Crystal; Space group; Case; Method; Remark; Result
SrCCl; C2/m, monoclinic; -; r2SCAN meta-GGA; -; average volume per atom 23.7 Å³ per atom
Na₁₄Mg₂Te₉; P3̄, trigonal; vacancy on the Na sublattice (V_{Na}), Wyckoff 2c, x = 0, y = 0, z = 0.25; r²SCAN+rVV10 with HSE06 band edges; further charges may be stable; "unpaired-electron count n_unp at a net charge of 0 1; unpaired-electron count n_unp at a net charge of -1 0.00"
Al₅C₃N; P6₃mc, hexagonal; substitutional B on the C site (B_{C}), 2a (0, 0, 0.35), allowed μ_i giving the lowest defect ΔH_f; r²SCAN with HSE06 band edges; -; formation energy at the VBM for charge state -1 0.86 eV
VHP₂O₇; P2₁, monoclinic; -; r²SCAN+U; -; "E_hull 21 meV atom⁻¹; crystal density 2.90 g/cc"
MnPd₃Pt₄; C2/m, monoclinic; -; r2SCAN meta-GGA; -; density of states at the Fermi energy 1.36 per eV per atom
Rb₂Sr₂IrO₆; C2/m, monoclinic; -; r2SCAN meta-GGA; -; "magnitude of m_s(Ir) with SOC 1.14 Bohr magnetons; magnitude of m_s(O) with SOC 0.17 Bohr magnetons"
La₃Ni₇Au₂; R3̄m, rhombohedral; -; r2SCAN meta-GGA; -; "lanthanum 5d density of states at the Fermi energy per eV per lanthanum atom 0.50; lanthanum 4f density of states at the Fermi energy per eV per lanthanum atom 0.059; nickel 3d density of states at the Fermi energy per eV per nickel atom 0.49; gold 5d density of states at the Fermi energy per eV per gold atom 0.079"
Ga2TiO5; Cmcm; electrons; HSE06+SOC; -; "S (900 K, doping 1e+18 cm⁻³) -738 μV K⁻¹; S (900 K, doping 1e+19 cm⁻³) -541 μV K⁻¹; S (900 K, doping 1e+20 cm⁻³) -346 μV K⁻¹; S (900 K, doping 1e+21 cm⁻³) -179 μV K⁻¹"
BaAu2InSn; P4/nmm; (001) surface, ending in half a plane of Ba over In; r2SCAN meta-GGA; -; vacuum work function 2.17 eV
germanium(IV) selenide (GeSe₂); Fdd2, orthorhombic; -; r²SCAN+SOC; The holes are so heavy that they may hop rather than move in bands, which the calculation assumes; n_i(900 K) 7.3e+15 cm^-3
CsKUSe4; Cmcm; -; r²SCAN+rVV10; -; average volume per atom 35.6 Å³ per atom
EuAg₅; P6/mmm, hexagonal; -; r2SCAN meta-GGA; -; "elastic stiffness C11 104 GPa; elastic stiffness C12 53.3 GPa; elastic stiffness C13 55.6 GPa; elastic stiffness C33 129 GPa; elastic stiffness C44 22.4 GPa"
Li₄CoFeO₆; P1, triclinic; -; r²SCAN+U; -; "nearest-neighbour bond length d(Co–O) 1.82 Å; nearest-neighbour bond length d(Fe–O) 1.87 Å; nearest-neighbour bond length d(Li–O) 1.97 Å"
Li₅AlS₄; P2₁/m, monoclinic; n-type carriers; r²SCAN+SOC; -; "maximum PF/τ at 300 K 7.6 ×10¹⁰ W/(m K² s); maximum PF/τ at 600 K 22 ×10¹⁰ W/(m K² s); maximum PF/τ at 900 K 38 ×10¹⁰ W/(m K² s)"
CsLuFeSe3; P21/m; -; r²SCAN+rVV10; -; "nearest-neighbour bond length d(Fe–Se) 2.42 Å; nearest-neighbour bond length d(Lu–Se) 2.75 Å; nearest-neighbour bond length d(Cs–Se) 3.55 Å"
CuTa₂S₆; C2/m, monoclinic; -; r²SCAN+rVV10; -; "nearest-neighbour bond length d(Cu–S) 2.27 Å; nearest-neighbour bond length d(Ta–S) 2.48 Å"
YInO3; P63cm; -; r2SCAN meta-GGA; -; E_f -2.86 eV per atom
Au2Ga2Se3S; C2; -; r2SCAN meta-GGA; -; "S quadrupolar coupling constant C_Q (absolute value) 12.7 MHz; highest nuclear quadrupole resonance frequency of sulfur 6.39 MHz"
CaAgAu₄In₂; R3̄m, rhombohedral; -; r2SCAN meta-GGA; -; product of resistivity and electron mean free path along the least favourable axis 15.7 ×10⁻¹⁶ Ω m²
Ho2UN4; Pbam; -; r²SCAN shifted to the HSE06 gap; 4f levels left out; "calculated excess of the optical onset over the energy gap 0.50 eV; direct absorption edge (α = 10 μm⁻¹) 2.96 eV; direct absorption coefficient at 589 nm 0.00 per μm; theoretical maximum power conversion efficiency of a 0.5 μm thick solar cell from direct absorption 5.5 %"
YNi₃; R3̄m, rhombohedral; -; r2SCAN meta-GGA; -; "yttrium 4d density of states at the Fermi energy per eV per yttrium atom 0.42; nickel 3d density of states at the Fermi energy per eV per nickel atom 0.66"
Sr₂Al₂O₅; Ima2, orthorhombic; substitutional Mg on the Al site (Mg_{Al}), 4a site at (0, 0, 0.5); r²SCAN with HSE06 band edges; "further charges may be stable; Its formation energy is below zero at every Fermi level, so either the crystal takes up this defect in bulk, or a competing phase that would limit it isn't listed"; "trap level E_t − E_v (0/1-) 1.16 eV; trap depth E_c − E_t (0/1-) 3.41 eV"
ZnRu2O6; P42/mnm; -; r2SCAN meta-GGA; -; "nearest-neighbour bond length d(Ru–O) 1.92 Å; nearest-neighbour bond length d(Zn–O) 2.06 Å"
caesium tetrachloromercurate (Cs₂HgCl₄); Pnma, orthorhombic; -; r²SCAN+rVV10; -; "hole effective mass along b 0.64 mₑ; c-axis hole effective mass 19 mₑ; a-axis hole mass m_h,a 26 mₑ"